Task: estimate the r2SCAN+SOC result for tetragonal GaPt2Ti2Sb in I-42d, No. 122 (remark: The undoped crystal's own electrons and holes change the coefficient by 10 μV/K or more up to 10¹⁸ per cm³ at 600 K and up to 10¹⁹ at 900 K, and the second set's often at heavier doping and lower temperature too. Those values hang on the gap, and on giving electrons and holes the same relaxation time. HSE06 gives these bands a gap of 1.34 eV).
Answer: Seebeck coefficient at zero doping and 600 K with 1/τ(E) ∝ DOS(E) -423 μV/K and Seebeck coefficient at zero doping and 900 K with 1/τ(E) ∝ DOS(E) -218 μV/K